ZnMg₅ (space group #187); DFT (PBEsol); cell volume: 125.9 Å³; number of formula units Z: 1; volume per atom: 20.99 Å³
Be₄MnSi (space group #216); DFT (r2SCAN); cell volume (24 atoms): 206.2 Å³
VNbO₅ (space group #11); CHGNet 0.3.0 (machine-learned potential); cell volume: 192.9 Å³; number of atoms in the cell: 14
δ′-Al₃Li (space group #221); DFT (PBEsol); cell volume: 63.90 Å³; number of atoms in the cell: 4
In₂Sb (space group #194); SevenNet-l3i5 (machine-learned potential); cell volume (Z = 2): 169.0 Å³; volume per atom: 28.16 Å³
GaIrCa₂O₆ (space group #12); MACE-MPA-0 (machine-learned potential); cell volume (Z = 2): 234.3 Å³
gallium selenide (space group #225); PBE+D3(BJ); cell volume: 161.5 Å³; number of formula units Z: 4
HgAg₆O₈ (space group #225); DFT (r2SCAN); cell volume (Z = 4): 979.2 Å³